PBE predicts that anti-CdI2-type dititanium oxide has a volume of the unit cell (Z = 1) of 36.93 Å³.

r2SCAN predicts that BaCaHf2O6 (space group P4/mmm) has a volume of the unit cell of 140.9 Å³ and a number of formula units Z of 1.

r2SCAN gives HfU$_{2}$ (space group P6/mmm) a volume of the unit cell (3 atoms) of 60.95 Å³ and a volume per atom of 20.32 Å³.

r2SCAN+rVV10 gives tetragonal indium monotelluride (space group I4/mcm) a volume of the unit cell of 512.8 Å³ and a number of formula units Z of 8.

PET-MAD-S 1.6 (machine-learned potential) gives Sr$_{5}$N$_{2}$Se$_{2}$ (space group C2/m) a volume of the unit cell (Z = 2) of 476.4 Å³.

PBEsol gives Nb$_{6}$CN$_{5}$ (space group P2/m) a volume of the unit cell (12 atoms) of 127.1 Å³.

PET-OMAD-S (machine-learned potential) gives Pb$_{2}$SnS$_{3}$ (space group Immm) a volume of the unit cell (12 atoms) of 300.1 Å³ and a volume per atom of 25.01 Å³.

r2SCAN+rVV10 predicts that GaRhSr$_{2}$ (space group R3m) has a volume of the unit cell (hexagonal axes) of 388.8 Å³ and a number of atoms in the cell of 12.

PBEsol gives HgCdS$_{2}$ (space group P3m1) a volume of the unit cell of 201.4 Å³ and a number of formula units Z of 2.

LDA gives Rb$_{5}$SeCl$_{3}$ (space group P-62m) a volume of the unit cell of 417.9 Å³, a number of formula units Z of 1 and a volume per atom of 46.44 Å³.

r2SCAN gives RuBaO$_{4}$ (space group I4$_{1}$/a) (remark: not the ground state) a volume of the unit cell of 400.1 Å³, a number of atoms in the cell of 24 and a volume per atom of 16.67 Å³.

PBEsol predicts that Mo$_{3}$Hf$_{2}$SiCN$_{3}$ (space group Imm2) has a volume of the unit cell of 249.0 Å³ and a number of formula units Z of 2.